{"compound": "RbIn4", "space_group": "#139", "system": "point defect V_In^0 (4-fold site), 25-atom cell, In-rich growth conditions", "method": "PET-MAD-S 1.6 (machine-learned potential)", "formation energy [eV]": 0.94}
{"compound": "double perovskite Mn2CrSbO6", "method": "r2SCAN with the gap of HSE06, with independent particles", "film's extinction coefficient k at 248 nm": 0.35, "film's refractive index n at 248 nm": 2.49}
{"compound": "wolframite-type gallium niobate", "method": "PET-MAD-S 1.6 (machine-learned potential)", "lowest optical phonon at the zone centre (negative if imaginary) [cm⁻¹]": 136.4, "mean lattice thermal conductivity at 300 K [W/(m K)]": 7.923, "mean lattice thermal conductivity at 300 K with a single isotope of each element [W/(m K)]": 7.943}
{"compound": "K2PrErSe4", "space_group": "#10", "method": "r2SCAN+rVV10", "electron density of states mass [m_e]": 0.98, "effective density of conduction states at 300 K [per cm³]": 2.5e+19, "distance to the next conduction band [eV]": 0.05, "hole mass [m_e]": 0.74, "hole density of states mass [m_e]": 1.3, "effective density of valence states at 300 K [per cm³]": 3.8e+19}
{"compound": "PbHg3S2Se2", "space_group": "#25", "system": "Aem2 site ordering", "method": "GGA-PBEsol", "volume [Å³/atom]": 29.2}
{"compound": "trigonal MgBe2N2(0001) with an InSe(0001) (P63/mmc) overlayer", "method": "r2SCAN+rVV10", "work of separation [J/m²]": 0.32, "shortest distance across [Å]": 3.03, "interface dipole [eV]": 0.02}
{"compound": "tetragonal Mo2N(001) with a cubic LaSb(100) overlayer", "method": "r2SCAN+rVV10", "work of separation [J/m²]": 1.79, "shortest distance across [Å]": 2.46, "contact potential [eV]": 0.21}
{"compound": "ScZrP2", "space_group": "#166", "method": "HSE", "density of states within about 0.2 eV of the Fermi level [states/eV per atom]": 0.330, "mean Fermi velocity [10⁵ m/s]": 7.262}
{"compound": "ScPtAgIn", "space_group": "#216", "method": "MACE-MPA-0 (machine-learned potential)", "bulk modulus [GPa]": 104}
{"compound": "In3AsS3", "space_group": "#8", "system": "uniaxially strained by +3% along [001]", "method": "r²SCAN", "lowest optical phonon at the zone centre (negative if imaginary) [cm⁻¹]": 34.10}
{"compound": "YPdPtSi2", "space_group": "P4/nmm", "method": "r²SCAN", "width of hyperbolic range [eV]": 0.00, "mean interband ε2 from 800 to 2500 nm": 26}
{"compound": "SnSe", "space_group": "P21/m", "method": "r²SCAN", "remark": "The slope is steeper than 3 meV/K, far beyond any that we have tested, so it's doubtful; By 300 K the gap moves by over half of itself, which is too much for a theory of second order", "rms displacement along one axis (Se, 0 K) [pm]": 4.7, "rms displacement along one axis (Se, 300 K) [pm]": 11.9, "rms displacement along one axis (Sn, 0 K) [pm]": 4.7, "rms displacement along one axis (Sn, 300 K) [pm]": 13.5}
{"compound": "CsRbCu2S2", "space_group": "P21/m", "method": "HSE", "computed least direct gap [eV]": 2.65, "computed band gap with spin-orbit coupling [eV]": 2.64}
{"compound": "stannite Cu2CdSiTe4", "space_group": "I-42m", "method": "HSE", "formation energy [eV/atom]": -0.31}
{"compound": "CaRhPdAs2", "space_group": "#119", "method": "r²SCAN", "computed band gap [eV]": 0.00}
{"compound": "Y6MoO12", "space_group": "#148", "system": "evaluated at temperature T = 600 K", "method": "r²SCAN", "lattice thermal conductivity (a) [W/(m K)]": 2.0, "lattice thermal conductivity (b) [W/(m K)]": 2.0, "lattice thermal conductivity (c) [W/(m K)]": 2.5}
{"compound": "Rb2YScTe4", "space_group": "#10", "system": "point defect Mg_Y", "method": "r2SCAN+rVV10 with HSE06 band edges", "remark": "further charges may be stable", "unpaired electrons (charge 0)": 1, "unpaired electrons (charge -1)": 0.00}
{"compound": "Ta4N5", "space_group": "#87", "system": "dilute solid solution of germanium", "method": "r²SCAN", "remark": "it replaces Ta", "heat of solution at saturation [eV]": 3.10, "change of volume [Å³ per solute atom]": -0.5}
{"compound": "La2NiAs2", "space_group": "#194", "method": "r²SCAN", "interband ε2 (3 eV)": 8.3, "interband ε2 (5 eV)": 8.2}
{"compound": "RbCO2F", "space_group": "#11", "method": "r²SCAN", "hole mass (along b) [m_e]": 4.7, "hole mass (at 2° from a) [m_e]": 12}
{"compound": "Sr3(AsO4)2 (strontium arsenate)", "space_group": "#166", "system": "n-type conduction", "method": "HSE06 with spin–orbit coupling", "highest power factor over relaxation time (300 K) [×10¹⁰ W/(m K² s)]": 2.6, "highest power factor over relaxation time (600 K) [×10¹⁰ W/(m K² s)]": 7.3, "highest power factor over relaxation time (900 K) [×10¹⁰ W/(m K² s)]": 13}
{"compound": "AuCu4Ag2In2", "space_group": "#12", "method": "r²SCAN", "computed band gap [eV]": 0.00}
{"compound": "CaAl2O4 (monocalcium aluminate)", "space_group": "#146", "method": "r²SCAN", "shear modulus [GPa]": 30, "Young's modulus [GPa]": 75}
{"compound": "Ca3Zn3S4Te2", "space_group": "#156", "method": "PET-OMat-S (machine-learned potential)", "formation energy [eV/atom]": -1.02}
{"compound": "ordered WTe0.5S1.5", "space_group": "#187", "method": "r2SCAN+rVV10", "energy above hull [meV/atom]": 74, "cohesive energy [eV/atom]": 5.40, "density [g/cm³]": 8.28, "formation energy with spin-orbit coupling [eV/atom]": -0.616}
{"compound": "Rb(NH3)2Se", "space_group": "#15", "method": "r2SCAN+rVV10", "computed layer band gap [eV]": 0.00}
{"compound": "ordered Na0.5Li2.5Sn2", "space_group": "#160", "method": "HSE06 with spin–orbit coupling", "undoped Seebeck coefficient with scattering by density of states (300 K) [μV/K]": -2, "undoped Seebeck coefficient with scattering by density of states (600 K) [μV/K]": -11, "undoped Seebeck coefficient with scattering by density of states (900 K) [μV/K]": -22}
{"compound": "TiCrB", "space_group": "C2/m", "method": "r²SCAN", "resistivity times mean free path along worst axis [×10⁻¹⁶ Ω m²]": 14.4}
{"compound": "Ca3Zn4Sn4", "space_group": "Immm", "method": "r²SCAN", "plasma frequency [eV]": 2.59, "rms Fermi velocity [×10⁵ m/s]": 6.20, "resistivity times mean free path [×10⁻¹⁶ Ω m²]": 50.5, "lowest plasma frequency [eV]": 1.81, "highest plasma frequency [eV]": 3.67, "resistivity times mean free path along best axis [×10⁻¹⁶ Ω m²]": 27.6}
{"compound": "Y2ScZrSb4", "space_group": "P2/m", "method": "r2SCAN+rVV10", "interband ε2 (3 eV)": 12, "interband ε2 (5 eV)": 9.0}
{"compound": "In2Te2Se", "space_group": "I41md", "method": "r2SCAN with spin–orbit coupling", "undoped conductivity over relaxation time (900 K) [×10¹⁸ per Ω m s]": 0.0012}
{"compound": "Mo3Re2C", "space_group": "P4132", "system": "(100) surface", "method": "r²SCAN", "surface energy [J/m2]": 2.82}